DFT results

compound	theory	remark	vibrational contribution to the entropy at 300 K [k_B per atom]	E_ZPE [meV/atom]
a-Se₀.₅₆Te₀.₃₁As₀.₁₃	r2SCAN+rVV10	a learned potential made the glass	5.58	21.8
a-Ta₀.₇Hf₀.₁₇Ti₀.₁₃O₂.₃₅	r2SCAN+rVV10	a learned potential made the glass	2.42	71.5
a-Se₀.₅₆As₀.₄₄	r2SCAN+rVV10	a learned potential made the glass	5.02	26.3
a-Fe-B-Si-Nb-Cu (14 at.% B, 4 at.% Si, 2 at.% Nb and 1 at.% Cu, balance Fe)	DFT (r2SCAN)	a learned potential made the glass	3.14	46.2
a-Si₀.₈₉Ba₀.₁₁O₁.₈₉	r2SCAN+rVV10	a learned potential made the glass	1.89	99.9
Fe₀.₇B₀.₂₄W₀.₀₆ metallic glass	DFT (r2SCAN)	a learned potential made the glass	2.90	51.2
amorphous silicon-boron-carbon-hydrogen (55 at.% Si, 29 at.% B, 5 at.% C and 11 at.% H, mass density 2.268 g cm⁻³)	r2SCAN+rVV10	a learned potential made the glass	1.76	98.8
amorphous aluminum silicon oxynitride (Al₀.₆₉Si₀.₃₁O₀.₉₇N₀.₄₅₇)	r2SCAN+rVV10	a learned potential made the glass	1.49	97.3
a-GaZnInOx (Ga:Zn:In = 39:39:22)	r2SCAN+rVV10	a learned potential made the glass	2.62	63.5
amorphous Co75B19C6	DFT (r2SCAN)	a learned potential made the glass	2.91	52.2
amorphous Hf80Fe20	DFT (r2SCAN)	a learned potential made the glass	5.18	21.5
a-SnInZnOx (Sn:In:Zn = 70:20:10)	r2SCAN+rVV10	a learned potential made the glass	2.47	66.4